Ho5Bi3 (Pnma) by r2SCAN+rVV10 → conventional cell volume (32 atoms) 907.2 Å³, volume per atom 28.35 Å³
Ta₂VN₃ (No. 190) by HSE → cell volume 126.6 Å³, number of formula units Z 2, volume per atom 10.55 Å³
Ni9O8F2 (C2/m) by r2SCAN+U → cell volume 372.4 Å³, number of formula units Z 2, volume per atom 9.800 Å³
alpha-WC by TM → conventional cell volume 20.76 Å³, number of atoms in the cell 2, volume per atom 10.38 Å³
TbScSe₂ (No. 12) by r²SCAN → cell volume 531.8 Å³, number of atoms in the cell 24, volume per atom 22.16 Å³
UAu2Bi7 (P4/nmm) by r²SCAN → volume of the unit cell 606.4 Å³, number of atoms in the cell 20
Na₂Si(BO₃)₂ (No. 148) by r2SCAN+rVV10 → unit cell volume (hexagonal axes, 33 atoms) 299.0 Å³
Cu₂HgSnSe₂S₂ (No. 42) by GGA-PBEsol → conventional cell volume 721.9 Å³, number of formula units Z 4
Cd₂HgSTe₂ (No. 156) by PET-OMat-S (machine-learned potential) → cell volume (6 atoms) 197.9 Å³, volume per atom 32.98 Å³
Pt₃Cu₂Hg₃ (No. 99) by GGA-PBEsol → unit cell volume (Z = 1) 129.7 Å³, volume per atom 16.22 Å³
Li₂H₂OS (No. 6) by GGA-PBE → conventional cell volume (6 atoms) 68.49 Å³, volume per atom 11.42 Å³
NaLi2AsF6 (R3) by r²SCAN → conventional cell volume (hexagonal axes, 30 atoms) 347.4 Å³
Sc₄InN₅ (No. 166) by GGA-PBE → unit-cell volume (hexagonal axes) 355.0 Å³, number of formula units Z 3, volume per atom 11.83 Å³
KScSn2O6 (P4/mmm) by PET-OMat-S (machine-learned potential) → volume of the conventional unit cell (Z = 1) 132.5 Å³
La₃Mg₃HfTaO₁₂ (No. 70) by r²SCAN → unit cell volume (320 atoms) 4349 Å³
Ti₃O (No. 167) by r2SCAN+D3(BJ)-ATM → cell volume (hexagonal axes) 322.7 Å³, number of formula units Z 6
AgAuSe₄ (No. 11) by r2SCAN+rVV10 → unit cell volume 279.6 Å³, number of atoms in the cell 12
Ca₃PdZn₈ (No. 12) by GGA-PBEsol (remark: doubtful: it relaxed to a cell whose proportions differ from the given one's by over 8%) → cell volume 425.5 Å³, number of formula units Z 2
TaNbAu₈Ag₂ (No. 123) by GGA-PBEsol → cell volume (12 atoms) 202.9 Å³
Ti₂Rh (No. 139) by GGA-PBEsol → cell volume 89.11 Å³, number of atoms in the cell 6
K₄PbMnTe₄ (No. 82) by GGA-PBE → volume of the unit cell (20 atoms) 893.8 Å³, volume per atom 44.69 Å³
CAl₄Cl₆O (No. 160) by r2SCAN+D3(BJ) → cell volume V (hexagonal axes) 941.6 Å³, number of formula units Z 3
LaPdSb (No. 186) by r2SCAN+rVV10 → cell volume V (Z = 2) 150.7 Å³
NaCsClI (No. 123) by LDA+U → unit-cell volume 160.8 Å³, number of atoms in the cell 4
HgCdBe3Se5 (Cc) by r2SCAN+rVV10 → volume of the conventional unit cell 839.2 Å³, number of atoms in the cell 40, volume per atom 20.98 Å³
NbV₃As₄Te₄ (No. 5) by PET-OMat-S (machine-learned potential) → cell volume 471.4 Å³, number of atoms in the cell 24, volume per atom 19.64 Å³
Hf₂TiTaN₄ (No. 10) by MACE-MPA-0 (machine-learned potential) → volume of the unit cell (8 atoms) 87.51 Å³
Ga₃BAs₄ (No. 160) by GGA-PBEsol → unit-cell volume (hexagonal axes) 489.5 Å³, number of formula units Z 3, volume per atom 20.40 Å³
Cd₄HgSe₅ (No. 186) by GGA-PBEsol → cell volume (20 atoms) 568.4 Å³, volume per atom 28.42 Å³
half-Heusler MgPtSn by r2SCAN+SOC → unit-cell volume 248.7 Å³, number of formula units Z 4
Li₂TcCl₆ (No. 148) by r2SCAN+rVV10 → cell volume V (hexagonal axes) 569.4 Å³, number of atoms in the cell 27
SrFe2As2 (I4/mmm) by MS2 → unit cell volume (Z = 2) 192.2 Å³, volume per atom 19.22 Å³